{"compound": "LaMgNi₂Zn₂", "space_group": "P3̄m1", "method": "r2SCAN", "unscreened plasma frequency [eV]": 4.02, "rms band velocity at the Fermi level [×10⁵ m/s]": 5.15, "ρλ [×10⁻¹⁶ Ω m²]": 16.6, "smallest intraband plasma frequency [eV]": 2.92, "highest plasma frequency ω_p in any direction [eV]": 4.47, "best-axis ρλ [×10⁻¹⁶ Ω m²]": 13.6}
{"compound": "Nb₂RuGa₃", "space_group": "P6₃/mmc", "method": "r2SCAN", "unscreened plasma frequency [eV]": 3.25, "rms band velocity at the Fermi level [×10⁵ m/s]": 2.97, "ρλ [×10⁻¹⁶ Ω m²]": 15.7, "smallest intraband plasma frequency [eV]": 3.14, "highest plasma frequency ω_p in any direction [eV]": 3.46, "best-axis ρλ [×10⁻¹⁶ Ω m²]": 14.6}
{"compound": "Ba₂PdSi₃", "space_group": "Fmmm", "method": "r2SCAN", "unscreened plasma frequency [eV]": 2.66, "rms band velocity at the Fermi level [×10⁵ m/s]": 3.40, "ρλ [×10⁻¹⁶ Ω m²]": 28.8, "smallest intraband plasma frequency [eV]": 1.48, "highest plasma frequency ω_p in any direction [eV]": 3.18, "best-axis ρλ [×10⁻¹⁶ Ω m²]": 20.2}
{"compound": "Hf₂V₃Ge₄", "space_group": "P2₁/c", "method": "r2SCAN", "unscreened plasma frequency [eV]": 2.80, "rms band velocity at the Fermi level [×10⁵ m/s]": 3.02, "ρλ [×10⁻¹⁶ Ω m²]": 19.9, "smallest intraband plasma frequency [eV]": 2.63, "highest plasma frequency ω_p in any direction [eV]": 2.91, "best-axis ρλ [×10⁻¹⁶ Ω m²]": 18.7}
{"compound": "Zr₃Pd₄Ge₂Si₂", "space_group": "Immm", "method": "r2SCAN", "unscreened plasma frequency [eV]": 1.53, "rms band velocity at the Fermi level [×10⁵ m/s]": 3.29, "ρλ [×10⁻¹⁶ Ω m²]": 86.3, "smallest intraband plasma frequency [eV]": 0.98, "highest plasma frequency ω_p in any direction [eV]": 1.85, "best-axis ρλ [×10⁻¹⁶ Ω m²]": 61.6}
{"compound": "ScMg₈Pt₆", "space_group": "R3̄", "method": "r2SCAN", "unscreened plasma frequency [eV]": 4.05, "rms band velocity at the Fermi level [×10⁵ m/s]": 5.86, "ρλ [×10⁻¹⁶ Ω m²]": 18.6, "smallest intraband plasma frequency [eV]": 4.01, "highest plasma frequency ω_p in any direction [eV]": 4.06, "best-axis ρλ [×10⁻¹⁶ Ω m²]": 18.6}
{"compound": "Mn3Fe", "space_group": "P4/mmm", "method": "r2SCAN", "unscreened plasma frequency [eV]": 3.34, "rms band velocity at the Fermi level [×10⁵ m/s]": 3.60, "ρλ [×10⁻¹⁶ Ω m²]": 17.0, "smallest intraband plasma frequency [eV]": 3.09, "highest plasma frequency ω_p in any direction [eV]": 3.79, "best-axis ρλ [×10⁻¹⁶ Ω m²]": 13.1}
{"compound": "HfIrPt2", "space_group": "P4/mmm", "method": "r2SCAN", "unscreened plasma frequency [eV]": 4.58, "rms band velocity at the Fermi level [×10⁵ m/s]": 4.41, "ρλ [×10⁻¹⁶ Ω m²]": 11.8, "smallest intraband plasma frequency [eV]": 4.34, "highest plasma frequency ω_p in any direction [eV]": 5.02, "best-axis ρλ [×10⁻¹⁶ Ω m²]": 9.32}